Computed values

- SrPd2In5 (Immm): r²SCAN interband part of Im ε(ω) at a photon energy of 0.5 eV 39, interband part of Im ε(ω) at a photon energy of 0.75 eV 40, interband part of Im ε(ω) at a photon energy of 1 eV 55, interband part of Im ε(ω) at a photon energy of 1.25 eV 45, interband part of Im ε(ω) at a photon energy of 1.5 eV 33, interband part of Im ε(ω) at a photon energy of 2 eV 19
- monoclinic Y6TeSe3S2 (#12): r²SCAN interband part of Im ε(ω) at a photon energy of 3 eV 1.8, interband part of Im ε(ω) at a photon energy of 5 eV 6.2
- rhombohedral intermetallic MgIr2In4 (#166): r²SCAN interband part of Im ε(ω) at a photon energy of 3 eV 7.3, interband part of Im ε(ω) at a photon energy of 5 eV 4.8
- tetragonal intermetallic ScPdSn2 (#123): r²SCAN interband part of Im ε(ω) at a photon energy of 0.5 eV 49, interband part of Im ε(ω) at a photon energy of 0.75 eV 32, interband part of Im ε(ω) at a photon energy of 1 eV 25, interband part of Im ε(ω) at a photon energy of 1.25 eV 23, interband part of Im ε(ω) at a photon energy of 1.5 eV 27, interband part of Im ε(ω) at a photon energy of 2 eV 22
- orthorhombic intermetallic Mg6Pt2In (#71): r²SCAN interband part of Im ε(ω) at a photon energy of 3 eV 6.9, interband part of Im ε(ω) at a photon energy of 5 eV 3.3
- monoclinic gold silicide (AuSi) (#12): r²SCAN interband part of Im ε(ω) at a photon energy of 0.5 eV 8.5, interband part of Im ε(ω) at a photon energy of 0.75 eV 16, interband part of Im ε(ω) at a photon energy of 1 eV 16, interband part of Im ε(ω) at a photon energy of 1.25 eV 14, interband part of Im ε(ω) at a photon energy of 1.5 eV 13, interband part of Im ε(ω) at a photon energy of 2 eV 17
- tetragonal intermetallic Sc2RuCu (#123): r²SCAN interband part of Im ε(ω) at a photon energy of 0.5 eV 50, interband part of Im ε(ω) at a photon energy of 0.75 eV 32, interband part of Im ε(ω) at a photon energy of 1 eV 23, interband part of Im ε(ω) at a photon energy of 1.25 eV 17, interband part of Im ε(ω) at a photon energy of 1.5 eV 14, interband part of Im ε(ω) at a photon energy of 2 eV 14
- tetragonal Pd7Bi2SbAs2 (#139): r²SCAN interband part of Im ε(ω) at a photon energy of 3 eV 8.1, interband part of Im ε(ω) at a photon energy of 5 eV 5.7
- orthorhombic hafnium cobalt arsenide (HfCoAs) (#62): r²SCAN interband part of Im ε(ω) at a photon energy of 0.5 eV 28, interband part of Im ε(ω) at a photon energy of 0.75 eV 27, interband part of Im ε(ω) at a photon energy of 1 eV 36, interband part of Im ε(ω) at a photon energy of 1.25 eV 36, interband part of Im ε(ω) at a photon energy of 1.5 eV 29, interband part of Im ε(ω) at a photon energy of 2 eV 21
- tetragonal nickel palladium platinum germanide (Ni2PdPtGe2) (#99): r²SCAN interband part of Im ε(ω) at a photon energy of 3 eV 13, interband part of Im ε(ω) at a photon energy of 5 eV 8.4
- YIr2Al5 (Immm): r²SCAN interband part of Im ε(ω) at a photon energy of 0.5 eV 46, interband part of Im ε(ω) at a photon energy of 0.75 eV 34, interband part of Im ε(ω) at a photon energy of 1 eV 33, interband part of Im ε(ω) at a photon energy of 1.25 eV 37, interband part of Im ε(ω) at a photon energy of 1.5 eV 25, interband part of Im ε(ω) at a photon energy of 2 eV 20
- orthorhombic intermetallic Zr6MoRh5 (#65): r²SCAN interband part of Im ε(ω) at a photon energy of 0.5 eV 79, interband part of Im ε(ω) at a photon energy of 0.75 eV 43, interband part of Im ε(ω) at a photon energy of 1 eV 33, interband part of Im ε(ω) at a photon energy of 1.25 eV 31, interband part of Im ε(ω) at a photon energy of 1.5 eV 24, interband part of Im ε(ω) at a photon energy of 2 eV 20
- tetragonal intermetallic TiV8 (#139): r²SCAN interband part of Im ε(ω) at a photon energy of 3 eV 21, interband part of Im ε(ω) at a photon energy of 5 eV 9.7
- tetragonal intermetallic Ni5Zn4In (#123): r²SCAN interband part of Im ε(ω) at a photon energy of 3 eV 6.6, interband part of Im ε(ω) at a photon energy of 5 eV 7.0
- cubic intermetallic TiPdAuAl (#216): r²SCAN interband part of Im ε(ω) at a photon energy of 3 eV 14, interband part of Im ε(ω) at a photon energy of 5 eV 11
- Sn3TeSe8 (R-3m): r2SCAN+rVV10 interband part of Im ε(ω) at a photon energy of 0.5 eV 0.00, interband part of Im ε(ω) at a photon energy of 0.75 eV 0.01, interband part of Im ε(ω) at a photon energy of 1 eV 0.13, interband part of Im ε(ω) at a photon energy of 1.25 eV 6.6, interband part of Im ε(ω) at a photon energy of 1.5 eV 7.7, interband part of Im ε(ω) at a photon energy of 2 eV 5.4
- La3Ge7 (Cmmm): r²SCAN interband part of Im ε(ω) at a photon energy of 0.5 eV 102, interband part of Im ε(ω) at a photon energy of 0.75 eV 63, interband part of Im ε(ω) at a photon energy of 1 eV 53, interband part of Im ε(ω) at a photon energy of 1.25 eV 36, interband part of Im ε(ω) at a photon energy of 1.5 eV 24, interband part of Im ε(ω) at a photon energy of 2 eV 17
- Zr2Pd2Ga3 (C2/m): r²SCAN interband part of Im ε(ω) at a photon energy of 3 eV 14, interband part of Im ε(ω) at a photon energy of 5 eV 9.9
- BaCu2Se3 (P21/m): r²SCAN interband part of Im ε(ω) at a photon energy of 0.5 eV 3.8, interband part of Im ε(ω) at a photon energy of 0.75 eV 5.6, interband part of Im ε(ω) at a photon energy of 1 eV 6.2, interband part of Im ε(ω) at a photon energy of 1.25 eV 5.1, interband part of Im ε(ω) at a photon energy of 1.5 eV 4.0, interband part of Im ε(ω) at a photon energy of 2 eV 4.7
- tetragonal titanium telluride (Ti2Te) (#139): r²SCAN interband part of Im ε(ω) at a photon energy of 3 eV 19, interband part of Im ε(ω) at a photon energy of 5 eV 7.3
- tetragonal intermetallic La2MgPt2 (#127): r²SCAN interband part of Im ε(ω) at a photon energy of 0.5 eV 72, interband part of Im ε(ω) at a photon energy of 0.75 eV 47, interband part of Im ε(ω) at a photon energy of 1 eV 26, interband part of Im ε(ω) at a photon energy of 1.25 eV 20, interband part of Im ε(ω) at a photon energy of 1.5 eV 23, interband part of Im ε(ω) at a photon energy of 2 eV 11
- TiCo2Pt (P4/mmm): r²SCAN interband part of Im ε(ω) at a photon energy of 0.5 eV 28, interband part of Im ε(ω) at a photon energy of 0.75 eV 17, interband part of Im ε(ω) at a photon energy of 1 eV 14, interband part of Im ε(ω) at a photon energy of 1.25 eV 21, interband part of Im ε(ω) at a photon energy of 1.5 eV 33, interband part of Im ε(ω) at a photon energy of 2 eV 56
- cubic intermetallic Na15Sn4 (#220): r²SCAN interband part of Im ε(ω) at a photon energy of 0.5 eV 12, interband part of Im ε(ω) at a photon energy of 0.75 eV 5.8, interband part of Im ε(ω) at a photon energy of 1 eV 12, interband part of Im ε(ω) at a photon energy of 1.25 eV 18, interband part of Im ε(ω) at a photon energy of 1.5 eV 24, interband part of Im ε(ω) at a photon energy of 2 eV 16
- tetragonal intermetallic HfCu4Zn5 (#123): r²SCAN interband part of Im ε(ω) at a photon energy of 0.5 eV 105, interband part of Im ε(ω) at a photon energy of 0.75 eV 65, interband part of Im ε(ω) at a photon energy of 1 eV 36, interband part of Im ε(ω) at a photon energy of 1.25 eV 22, interband part of Im ε(ω) at a photon energy of 1.5 eV 11, interband part of Im ε(ω) at a photon energy of 2 eV 5.3
- orthorhombic gold indium germanide (Au3In2Ge) (#36): r²SCAN interband part of Im ε(ω) at a photon energy of 3 eV 6.7, interband part of Im ε(ω) at a photon energy of 5 eV 3.7
- ZrRhAuZn (I-4m2): r²SCAN interband part of Im ε(ω) at a photon energy of 0.5 eV 53, interband part of Im ε(ω) at a photon energy of 0.75 eV 37, interband part of Im ε(ω) at a photon energy of 1 eV 32, interband part of Im ε(ω) at a photon energy of 1.25 eV 30, interband part of Im ε(ω) at a photon energy of 1.5 eV 28, interband part of Im ε(ω) at a photon energy of 2 eV 28
- BaGeP (P21/m): r2SCAN+rVV10 interband part of Im ε(ω) at a photon energy of 0.5 eV 5.5, interband part of Im ε(ω) at a photon energy of 0.75 eV 4.0, interband part of Im ε(ω) at a photon energy of 1 eV 4.3, interband part of Im ε(ω) at a photon energy of 1.25 eV 7.6, interband part of Im ε(ω) at a photon energy of 1.5 eV 7.4, interband part of Im ε(ω) at a photon energy of 2 eV 6.3
- monoclinic platinum phosphide (Pt3P2) (#15): r²SCAN interband part of Im ε(ω) at a photon energy of 3 eV 15, interband part of Im ε(ω) at a photon energy of 5 eV 9.4
- hexagonal hafnium indium hydride (HfInH) (#187): r²SCAN interband part of Im ε(ω) at a photon energy of 3 eV 15, interband part of Im ε(ω) at a photon energy of 5 eV 10
- tetragonal intermetallic Cr4Mn5Al (#123): r²SCAN interband part of Im ε(ω) at a photon energy of 0.5 eV 57, interband part of Im ε(ω) at a photon energy of 0.75 eV 22, interband part of Im ε(ω) at a photon energy of 1 eV 16, interband part of Im ε(ω) at a photon energy of 1.25 eV 15, interband part of Im ε(ω) at a photon energy of 1.5 eV 16, interband part of Im ε(ω) at a photon energy of 2 eV 13
- Ca2Pd4Sn3Ge (P-4m2): r²SCAN interband part of Im ε(ω) at a photon energy of 0.5 eV 60, interband part of Im ε(ω) at a photon energy of 0.75 eV 60, interband part of Im ε(ω) at a photon energy of 1 eV 39, interband part of Im ε(ω) at a photon energy of 1.25 eV 29, interband part of Im ε(ω) at a photon energy of 1.5 eV 15, interband part of Im ε(ω) at a photon energy of 2 eV 8.1
- cubic intermetallic ScCu4Al (#216): r²SCAN interband part of Im ε(ω) at a photon energy of 0.5 eV 2.4, interband part of Im ε(ω) at a photon energy of 0.75 eV 31, interband part of Im ε(ω) at a photon energy of 1 eV 55, interband part of Im ε(ω) at a photon energy of 1.25 eV 105, interband part of Im ε(ω) at a photon energy of 1.5 eV 74, interband part of Im ε(ω) at a photon energy of 2 eV 23